DFT results

With PET-MAD-S 1.6 (machine-learned potential), we obtain for Sn (space group Cmmm) (remark: doubtful) a unit cell volume of 57.27 Å³, a number of atoms in the cell of 2 and a volume per atom of 28.63 Å³.

With DFT-r2SCAN, we obtain for VMoPt4 (space group Pmmm) a unit cell volume (Z = 1) of 89.10 Å³.

With DFT-r2SCAN, we obtain for GaCrSe2 (space group R-3m) a unit cell volume (hexagonal axes, Z = 3) of 247.6 Å³.

Calculations on Rb2CaXeO6 (space group Fm-3m) with DFT-PBE yield a unit cell volume of 620.0 Å³ and a number of formula units Z of 4.

With DFT (LDA), we obtain for Nb2GaC MAX phase a unit cell volume of 110.6 Å³, a number of atoms in the cell of 8 and a volume per atom of 13.82 Å³.

With DFT-r2SCAN, we obtain for MoGa (space group Pnma) a unit cell volume of 121.8 Å³ and a number of atoms in the cell of 8.

Calculations on Ba2SmInTe5 (space group Cmc21) with revPBE yield a unit cell volume of 1413 Å³, a number of formula units Z of 4 and a volume per atom of 39.25 Å³.

Calculations on VFe3 (space group Fmmm) with DFT-PBEsol (remark: doubtful) yield a unit cell volume (16 atoms) of 181.1 Å³.